DFT results

Within MS-B86bl, MoNiGe2 in P4mm (on the lattice of MoNiCu2) (remark: doubtful: the average over energy may be far from the value at the Fermi level itself, and can even change the other way) is found to have a density of states within about 0.2 eV of the Fermi level of 0.525 states/eV per atom.
A (10-10) film of FeCo4Pt (about 10 Å thick, with Ni for the outermost Co) was studied in HSE06 hybrid DFT, where its density of states within about 0.2 eV of the Fermi level equals 0.302 states/eV per atom, its spin polarisation near the Fermi level equals -21.90 % and its largest spin moment on one atom equals 3.399 μB.
Within DFT-LDA, Pd4AuIn in C2/m (-0.8% biaxial strain in the (001) plane) is found to have a density of states within about 0.2 eV of the Fermi level of 0.458 states/eV per atom.
Sc2Zr3Co2 in C2/m (at p = 6 GPa) was studied in r2SCAN meta-GGA, where its density of states within about 0.2 eV of the Fermi level equals 1.027 states/eV per atom.
Within DFT (PBEsol), YMoC2 in P63/mmc is found to have a density of states within about 0.2 eV of the Fermi level of 0.405 states/eV per atom, a shear modulus (Hill average) of 129.9 GPa, a Young's modulus (Hill average) of 328.7 GPa, an elastic constant C11 of 398.5 GPa, an elastic constant C12 of 136.7 GPa and an elastic constant C13 of 156.3 GPa.
Within WC, TaO2 in I41/amd is found to have a density of states within about 0.2 eV of the Fermi level of 0.228 states/eV per atom.
Within HSE06 hybrid DFT, Hf2GaAs3 in P-4m2 is found to have a density of states within about 0.2 eV of the Fermi level of 0.269 states/eV per atom.
ordered PdNiGe0.5Si0.5 in P4mm was studied in WC, where its density of states within about 0.2 eV of the Fermi level equals 0.156 states/eV per atom.
Ti3Al in Pm-3m (in the Ti3In lattice) was studied in r2SCAN meta-GGA, where its density of states within about 0.2 eV of the Fermi level equals 1.077 states/eV per atom, its Drude plasma energy (mean over directions) equals 3.067 eV and its resistivity times mean free path, ρλ (mean over directions) equals 12.79 10⁻¹⁶ Ω m².
UFe2Si2 in I4/mmm was studied in DFT (PBEsol), where its density of states within about 0.2 eV of the Fermi level equals 0.800 states/eV per atom, its spin polarisation near the Fermi level equals -9.43 %, its shear modulus (Hill average) equals 85.55 GPa, its Young's modulus (Hill average) equals 224.1 GPa, its elastic constant C11 equals 264.7 GPa and its elastic constant C12 equals 217.0 GPa.
BaSr2Y in P4/mmm was studied in DFT (PBEsol), where its density of states within about 0.2 eV of the Fermi level equals 1.369 states/eV per atom, its mean Fermi velocity equals 1.863 10⁵ m/s, its shear modulus (Hill average) equals 8.68 GPa, its Young's modulus (Hill average) equals 21.88 GPa, its elastic constant C11 equals 27.30 GPa and its elastic constant C12 equals 8.39 GPa.
Within HSE06 hybrid DFT, NiSn4 in I4/mmm ((001) in-plane biaxial strain of +2.4%) is found to have a density of states within about 0.2 eV of the Fermi level of 0.434 states/eV per atom, an energy relative to the unstrained cell of 13.16 meV/atom and a mean in-plane stress, positive in tension of 3.382 GPa.
Within MS-B86bl, a film with its surfaces parallel to the (110) planes of TiFe2Rh (ca. 8 Å thick) (remark: doubtful) is found to have a density of states within about 0.2 eV of the Fermi level of 0.680 states/eV per atom, a spin polarisation near the Fermi level of -21.31 % and a largest spin moment on one atom of 3.039 μB.
Hf2SnS4TeSe in Cm was studied in DFT-LDA, where its density of states within about 0.2 eV of the Fermi level equals 0.229 states/eV per atom.
Within SCAN, CaPd3Au2 in P6/mmm is found to have a density of states within about 0.2 eV of the Fermi level of 0.488 states/eV per atom.
Within r2SCAN meta-GGA, NbW2CrN2 in P4mm is found to have a density of states within about 0.2 eV of the Fermi level of 0.326 states/eV per atom.
Within BLYP, ordered Hf2TiSi0.5Ge1.5 in Amm2 (uniaxial strain ε = +2.4% along [100]) is found to have a density of states within about 0.2 eV of the Fermi level of 0.977 states/eV per atom.
LaNiGa3 in I-4m2 was studied in AM05, where its density of states within about 0.2 eV of the Fermi level equals 0.514 states/eV per atom.
Within HSEsol, Ti3MoRu3Co in P4mm ((100) in-plane biaxial strain of +3%) is found to have a density of states within about 0.2 eV of the Fermi level of 0.281 states/eV per atom, a spin polarisation near the Fermi level of 13.05 % and a largest spin moment on one atom of 2.000 μB.
Within DFT (PBEsol), Ti6Al2P in P-62m is found to have a density of states within about 0.2 eV of the Fermi level of 0.837 states/eV per atom, a shear modulus (Hill average) of 65.95 GPa, a Young's modulus (Hill average) of 169.7 GPa, an elastic constant C11 of 226.0 GPa, an elastic constant C12 of 73.00 GPa and an elastic constant C13 of 111.2 GPa.
Nb3IrPd2 in P4/mmm was studied in DFT (PBEsol), where its density of states within about 0.2 eV of the Fermi level equals 0.764 states/eV per atom, its shear modulus (Hill average) equals 92.07 GPa, its Young's modulus (Hill average) equals 243.9 GPa, its elastic constant C11 equals 409.4 GPa, its elastic constant C12 equals 111.6 GPa and its elastic constant C13 equals 165.8 GPa.
Within r2SCAN+SOC, the (110) surface of Ru5Pt4 in I4/mmm (11.5 Å film) is found to have a density of states within about 0.2 eV of the Fermi level of 0.983 states/eV per atom.
Within DFT (PBEsol), CaPtN in P42/mmc ((110) in-plane biaxial strain of +3%) is found to have a density of states within about 0.2 eV of the Fermi level of 0.285 states/eV per atom, an energy relative to the unstrained cell of 10.11 meV/atom and a mean in-plane stress, positive in tension of 3.143 GPa.
Within MS0, Co4Ni in Immm (+2.4% biaxial strain parallel to (100), zero out-of-plane strain) is found to have a density of states within about 0.2 eV of the Fermi level of 0.633 states/eV per atom, a spin polarisation near the Fermi level of -50.56 % and a largest spin moment on one atom of 1.781 μB.